Computed values

## W2BaTeO9 (space group P2_1)
r2SCAN results
conventional cell volume (26 atoms): 367.1 Å³
volume per atom: 14.12 Å³

## IrRu4Ag3 (space group P3m1)
PET-OMat-S (machine-learned potential) results
volume of the conventional unit cell (8 atoms): 121.6 Å³

## ordered Si0.5Sn0.5 (space group R-3m)
PET-OMat-S (machine-learned potential) results
cell volume V (hexagonal axes, 12 atoms): 331.2 Å³

## Pd6MgP (space group R-3)
r2SCAN results
conventional cell volume (hexagonal axes, 24 atoms): 371.3 Å³

## Au2In (space group P63/mmc)
PBEsol results
volume of the conventional unit cell (6 atoms): 111.2 Å³
volume per atom: 18.54 Å³

## Cu3Fe2Ni5 (space group P4/mmm)
PBE results
volume of the conventional unit cell (Z = 1): 114.9 Å³

## Cr8Ta3Ti (space group P3m1)
r2SCAN results
unit cell volume: 162.8 Å³
number of formula units Z: 1

## Y2N (space group I41/amd)
OFR2 results
unit cell volume (Z = 4): 243.9 Å³

## InCuRhTi (space group F-43m)
r2SCAN results
volume of the conventional unit cell (Z = 4): 245.3 Å³
volume per atom: 15.33 Å³

## Sc3CuAl2 (space group P4/mmm)
r2SCAN results
volume of the conventional unit cell: 111.6 Å³
number of atoms in the cell: 6

## Hf7In2N8 (space group R-3m)
r2SCAN results
unit cell volume (hexagonal axes, Z = 3): 683.9 Å³

## Zn3GaS4Cl (space group I-4)
r2SCAN+rVV10 results
volume of the conventional unit cell (Z = 8): 1492 Å³

## W3Ni2 (space group P4/mmm)
SevenNet-0 (machine-learned potential) results
unit cell volume: 139.9 Å³
number of atoms in the cell: 10

## U2NaRb3Te6 (space group C2/m)
r2SCAN+rVV10 results
volume of the conventional unit cell: 910.3 Å³
number of formula units Z: 2

## V2CuO6 (space group Cmmm)
HSE06 results
cell volume (Z = 2): 274.0 Å³

## PuSm2Ca3N6 (space group C2/m)
r2SCAN results
unit cell volume (24 atoms): 365.0 Å³

## TaMg14Na (space group P-6m2)
MACE-MPA-0 (machine-learned potential) results
volume of the unit cell: 359.5 Å³
number of atoms in the cell: 16

## KRb2InF4 (space group Pm)
PBEsol results
volume of the conventional unit cell: 169.4 Å³
number of atoms in the cell: 8
volume per atom: 21.18 Å³

## Y4Ba3O9 (space group R32)
r2SCAN+rVV10 results
volume of the unit cell (hexagonal axes): 810.2 Å³
number of formula units Z: 3

## wurtsalt ZrZnN2 (space group P3m1)
r2SCAN results
unit cell volume: 49.20 Å³
number of formula units Z: 1

## GaAl2B3P6 (space group P3m1)
r2SCAN results
unit-cell volume: 191.0 Å³
number of formula units Z: 1

## AlScHgSe2Te2 (space group C2)
MACE-MPA-0+D3(BJ) (machine-learned potential) results
unit-cell volume (Z = 2): 421.6 Å³

## LiTlTe2 (space group I-42d)
r2SCAN results
conventional cell volume (16 atoms): 551.8 Å³
volume per atom: 34.49 Å³

## Zn6MoNb2 (space group P-3m1)
r2SCAN results
unit cell volume (18 atoms): 258.5 Å³
volume per atom: 14.36 Å³

## La4GeTe3 (space group Cmmm)
r2SCAN results
unit-cell volume (16 atoms): 538.7 Å³

## galena (PbS) (space group Fm-3m)
PBEsol results
unit cell volume: 205.4 Å³
number of atoms in the cell: 8
volume per atom: 25.68 Å³

## Al3Pd4Si (space group R3)
PBE results
conventional cell volume (hexagonal axes): 349.8 Å³
number of formula units Z: 3

## Sn2Ir3Y (space group R3m)
r2SCAN results
unit cell volume (hexagonal axes, Z = 9): 1064 Å³
volume per atom: 19.70 Å³

## GaRu4Ta3 (space group C2/m)
r2SCAN results
unit-cell volume: 242.1 Å³
number of formula units Z: 2

## cubic VN
SCAN results
unit cell volume (8 atoms): 69.31 Å³

## Rb6HgS4 (space group P63mc)
r2SCAN+rVV10 results
unit cell volume (Z = 2): 730.0 Å³
volume per atom: 33.18 Å³

## Y10AuP5S4 (space group P4/mmm)
r2SCAN results
volume of the conventional unit cell: 448.8 Å³
number of formula units Z: 1